According to hybrid DFT (HSE06), Ta4NbVC3 (space group P3m1, No. 156) has a volume of the unit cell (Z = 1) of 119.4 Å³.
According to HSEsol, HgPb3S3Se (space group Pmmm, No. 47) has a volume of the conventional unit cell of 199.2 Å³ and a number of formula units Z of 1.
At the hybrid DFT (HSE06) level, La3Ni2Ge2 (space group Immm, No. 71) shows a volume of the unit cell of 332.0 Å³ and a number of atoms in the cell of 14.
According to r2SCAN+rVV10, KMn2PS (space group I4mm, No. 107) has a volume of the conventional unit cell of 212.7 Å³ and a number of atoms in the cell of 10.
At the DFT (PBE) level, bismuth thiochloride (space group Pnma, No. 62) shows a unit-cell volume (Z = 4) of 359.5 Å³.
At the DFT (r2SCAN) level, Ni8B4H3 (space group P-42m, No. 111) shows a volume of the unit cell (Z = 1) of 109.8 Å³.
According to hybrid DFT (HSE06), WPN (space group Pnma) has a unit cell volume of 146.5 Å³ and a number of atoms in the cell of 12.
At the rev-vdW-DF2 level, Mg3H4O5 (space group P-3m1, No. 164) shows a cell volume V of 100.1 Å³, a number of atoms in the cell of 12 and a volume per atom of 8.341 Å³.
At the DFT (PBEsol) level, PdIn6 (space group P4/mmm, No. 123) shows a unit-cell volume (7 atoms) of 167.4 Å³ and a volume per atom of 23.91 Å³.
At the PET-OMat-S (machine-learned potential) level, tetraindium tritelluride (space group R-3m, No. 166) shows a unit cell volume (hexagonal axes, 21 atoms) of 666.8 Å³ and a volume per atom of 31.75 Å³.
At the r2SCAN+rVV10 level, La(OH)3·5H2O (space group Cm, No. 8) shows a unit cell volume (44 atoms) of 407.4 Å³ and a volume per atom of 9.260 Å³.
According to DFT (r2SCAN), RbLaSnBr6 (space group P312, No. 149) has a conventional cell volume (Z = 1) of 376.6 Å³.
According to DFT (r2SCAN), PtNi4Cu4 (space group I4/mmm, No. 139) has a unit cell volume (Z = 2) of 205.5 Å³.
According to revPBE+D3, NbF5 (space group C2/m) has a unit cell volume (48 atoms) of 763.7 Å³ and a volume per atom of 15.91 Å³.
According to SevenNet-l3i5 (machine-learned potential), Ag4Cd2SnPbTe8 (space group Amm2, No. 38) has a unit cell volume of 1141 Å³ and a number of formula units Z of 2.
At the optB88-vdW level, InGaSTe (space group Fmmm, No. 69) shows a unit cell volume of 905.3 Å³ and a number of formula units Z of 8.